Compound	Symmetry	System	Theory	Electron v_avg from x = 0 to 50 nm under an applied field of 100 kV/cm [10⁷ cm/s]	Electron mobility parallel to the electric field (Monte Carlo) [cm²/Vs]
tetragonal ordered Mg0.5Zn0.5S	P-4m2	bands: hse06, direction: fastest, kelvin: 300, field: 100, length: 50	ensemble Monte Carlo (on r²SCAN's valleys corrected by HSE06)	1.59	340